We ran PBEsol on Ti2TaPd (space group P4/mmm, #123) and found that its C13 is 132.5 GPa, its C33 is 214.4 GPa, its C44 is 81.88 GPa, its orientationally averaged unscreened plasma frequency is 5.219 eV, its ħω_p,ab is 5.761 eV and its c-axis unscreened plasma energy is 3.917 eV.
We ran r2SCAN+DMFT at 600 K with a fixed double counting on ZrMnB4 (space group Pbam, #55) (double counting: fixed, bands: r2scan, kelvin: 600) and found that its relative DMFT spectral weight of the magnetic ions at the poorer gap edge (taken as 0 for no gap or a gap set by a wide band) is 0.00 %.
When Y3Ag4Al4 (space group Immm, #71) is calculated with r2SCAN, the N_4d(EF) of Y in states/(eV·Y atom) is 0.92, the N_4d(EF) of Ag in states/(eV·Ag atom) is 0.067 and the N_3p(EF) of Al in states/(eV·Al atom) is 0.40.
We ran r2SCAN on K2NaBO3 (space group C2) and found that its average K Bader charge is 0.83 e, its average Na Bader charge is 0.86 e, its average B Bader charge is 2.36 e and its average O Bader charge is -1.63 e.
We ran PBEsol on AuGaOS (space group P21/c, #14) and found that its hole eff. mass (directional harmonic avg.) is 1.914 m₀ and its median of the energy distribution of optical transitions is 5.277 eV.
When SrInF5 (space group C2/c, #15) is calculated with r2SCAN, the K/μ is 2.38, the compressional wave velocity is 5.16 km s⁻¹, the transverse speed of sound is 2.68 km s⁻¹, the average speed of sound is 2.99 km s⁻¹, the Debye characteristic temperature is 382 K and the minimum lattice thermal conductivity κ_min is 1.1 W/m-K.
We ran r2SCAN+U on YMnAlO5 (space group Pbam, #55) and found that its elastic constant C44 is 94.3 GPa, its elastic constant C55 is 107 GPa and its elastic constant C66 is 108 GPa.
We ran HSE06 on SrSnGeO5 (space group C2/c, #15) and found that its calculated band gap is 4.35 eV.
When the 121Sb Mössbauer spectrum of GaSb2O6 (space group P42/mnm, #136) is calculated with r2SCAN, the isomer shift (IS) at the Sb site relative to InSb is 2.56 mm/s, the antimony nuclear quadrupole coupling e²Qq is 1.95 mm/s, the principal EFG component Vzz at the Sb site is 4.45 ×10²¹ V/m² and the EFG asymmetry (Sb) is 1.
When Ti2Co2Pt (space group P4/mbm, #127) is calculated with r2SCAN, the ε′(633 nm) is 6.1 and the optical dielectric constant (imaginary part, 633 nm) is 25.
When the point defect Al_Si (next to 3 Ge and 1 Si) in Ge3Si (space group C2, #5) (1 of 6 replaced) is calculated with r2SCAN, the energy of substitution is 0.50 eV.
When Ta5Nb4V (space group P4/mmm, #123) is calculated with r2SCAN (remark: metallic, and in good metals electrons carry most of the heat), the K/μ is 3.61, the compressional wave velocity is 4.45 km s⁻¹, the transverse speed of sound is 2.00 km s⁻¹, the average speed of sound is 2.26 km s⁻¹, the Debye characteristic temperature is 258 K and the minimum lattice thermal conductivity κ_min is 0.69 W/m-K.
When MnAl2TeO8 (space group Cmmm) is calculated with r2SCAN+U and HSE06, the static dielectric constant ε0 is 12.6.
When V4CrOs (space group Cmmm) is calculated with r2SCAN, the bulk modulus B is 249 GPa.
We ran r2SCAN+D3(BJ) on GaS (space group R-3m, #166) ([11-20] axis strained uniaxially by -3%) and found that its strain energy is 7.354 meV/atom and its axial stress under uniaxial loading (tensile positive) is -3.664 GPa.
We ran r2SCAN on TiTa (space group P21/m, #11) and found that its elastic constant C44 is 47.5 GPa, its elastic constant C55 is 43.2 GPa, its elastic constant C66 is 44.9 GPa and its elastic constant C25 is -2.7 GPa.
When TiTa(PO4)3 (space group R3c, #161) (T = 300 K) is calculated with r2SCAN, the phonon frequency at which cumulative κ_lat reaches 50% of the total is 79 cm-1.
We ran r2SCAN+rVV10 on rock-salt LiF(100) with a tetragonal AlInP2(001) [zincblende (100)] overlayer and found that its interface separation energy is 0.397 J m⁻², its minimum atom–atom distance between film and substrate is 2.39 angstrom and its interfacial dipole is 1.11 eV.
We ran r2SCAN shifted to the HSE06 gap on Ba2CaIn2O6 (space group I4/mmm, #139) and found that its calculated absorption onset energy minus bandgap is 0.89 eV, its direct absorption onset at α = 10 μm⁻¹ is 5.29 eV, its coefficient of direct absorption for 589 nm light is 0.00 per μm and its η_max of an ideal 0.5 μm thick solar cell (direct transitions only) is 2.0 %.
We ran HSE06 on TaSbO4 (space group Cc) and found that its calculated band gap is 3.69 eV. Experimentally, TaSbO4 (phase not stated) has a band gap of 3.7 eV (powder).
When Li2SiF6 (space group Fm-3m, #225) is calculated with PBE0, the magnetic moment per atom is 0.00 μ_B/atom.
When AgAu3Ga2 (space group C2/c) is calculated with r2SCAN, the interband ε2 at 3 eV is 8.6 and the interband ε2 at 5 eV is 4.6.
We ran SCAN+rVV10 on Cu2O (space group Pn-3m, #224) (ε_biax = +3% in the (111) plane) and found that its strain energy is 3.140 meV/atom and its half-trace of the in-plane stress tensor (compression negative) is 1.555 GPa.
We ran r2SCAN+U on CaV2O4 (space group P21/m, #11) and found that its elastic constant C46 is -1.3 GPa.